Calculated properties

* YSiTe3 (space group P-31m): r2SCAN+rVV10 Pugh's ratio B/G 1.56, speed of longitudinal sound waves 2.90 km s⁻¹, transverse sound velocity 1.71 km s⁻¹, Debye sound velocity v$_{D}$ 1.89 km s⁻¹, Debye temperature 175 K, amorphous limit of the lattice thermal conductivity 0.34 W/(m·K)
* manganese disulfide (MnS$_{2}$) (space group P$\bar{3}$m1): r2SCAN+rVV10 Pugh's ratio B/G 1.49, speed of longitudinal sound waves 4.42 km s⁻¹, transverse sound velocity 2.63 km s⁻¹, Debye sound velocity v$_{D}$ 2.91 km s⁻¹, Debye temperature 329 K, amorphous limit of the lattice thermal conductivity 0.78 W/(m·K)
* Ca2ZnO3 (space group Immm): r²SCAN Pugh's ratio B/G 3.32, speed of longitudinal sound waves 6.54 km s⁻¹, transverse sound velocity 3.03 km s⁻¹, Debye sound velocity v$_{D}$ 3.41 km s⁻¹, Debye temperature 439 K, amorphous limit of the lattice thermal conductivity 1.3 W/(m·K)
* calcium manganese pyrophosphate (CaMnP₂O₇) (space group P-1): r2SCAN+U Pugh's ratio B/G 1.76, speed of longitudinal sound waves 5.99 km s⁻¹, transverse sound velocity 3.40 km s⁻¹, Debye sound velocity v$_{D}$ 3.78 km s⁻¹, Debye temperature 494 K, amorphous limit of the lattice thermal conductivity 1.4 W/(m·K)
* Rb2Pt3S4 (space group Fmmm): r2SCAN+rVV10 Pugh's ratio B/G 2.77, speed of longitudinal sound waves 2.72 km s⁻¹, transverse sound velocity 1.34 km s⁻¹, Debye sound velocity v$_{D}$ 1.51 km s⁻¹, Debye temperature 155 K, amorphous limit of the lattice thermal conductivity 0.36 W/(m·K)
* BaAgRhF$_{6}$ (space group P312): r²SCAN Pugh's ratio B/G 4.61, speed of longitudinal sound waves 3.75 km s⁻¹, transverse sound velocity 1.54 km s⁻¹, Debye sound velocity v$_{D}$ 1.74 km s⁻¹, Debye temperature 200 K, amorphous limit of the lattice thermal conductivity 0.56 W/(m·K)
* FeV(PO4)2 (space group P1): r2SCAN+U Pugh's ratio B/G 4.98, speed of longitudinal sound waves 7.37 km s⁻¹, transverse sound velocity 2.93 km s⁻¹, Debye sound velocity v$_{D}$ 3.32 km s⁻¹, Debye temperature 432 K, amorphous limit of the lattice thermal conductivity 1.4 W/(m·K)
* filled skutterudite SrRu$_{4}$P$_{12}$: r²SCAN (remark: metallic, and in good metals electrons carry most of the heat) Pugh's ratio B/G 1.64, speed of longitudinal sound waves 7.46 km s⁻¹, transverse sound velocity 4.32 km s⁻¹, Debye sound velocity v$_{D}$ 4.80 km s⁻¹, Debye temperature 572 K, amorphous limit of the lattice thermal conductivity 1.4 W/(m·K)
* BaCaIr2Si2 (space group P4mm): r2SCAN+rVV10 (remark: metallic, and in good metals electrons carry most of the heat) Pugh's ratio B/G 1.23, speed of longitudinal sound waves 3.60 km s⁻¹, transverse sound velocity 2.25 km s⁻¹, Debye sound velocity v$_{D}$ 2.48 km s⁻¹, Debye temperature 258 K, amorphous limit of the lattice thermal conductivity 0.55 W/(m·K)
* BaSrSn (space group P$\bar{6}$2m): r²SCAN (remark: metallic, and in good metals electrons carry most of the heat) Pugh's ratio B/G 1.49, speed of longitudinal sound waves 3.28 km s⁻¹, transverse sound velocity 1.95 km s⁻¹, Debye sound velocity v$_{D}$ 2.16 km s⁻¹, Debye temperature 186 K, amorphous limit of the lattice thermal conductivity 0.33 W/(m·K)
* Sr$_{3}$CaNi$_{2}$W$_{2}$O$_{12}$ (space group P1): r2SCAN+U Pugh's ratio B/G 2.10, speed of longitudinal sound waves 6.14 km s⁻¹, transverse sound velocity 3.31 km s⁻¹, Debye sound velocity v$_{D}$ 3.70 km s⁻¹, Debye temperature 479 K, amorphous limit of the lattice thermal conductivity 1.3 W/(m·K)
* Ca3YTe4 (space group Cmmm): r2SCAN+rVV10 (remark: metallic, and in good metals electrons carry most of the heat) Pugh's ratio B/G 1.59, speed of longitudinal sound waves 4.25 km s⁻¹, transverse sound velocity 2.49 km s⁻¹, Debye sound velocity v$_{D}$ 2.76 km s⁻¹, Debye temperature 262 K, amorphous limit of the lattice thermal conductivity 0.52 W/(m·K)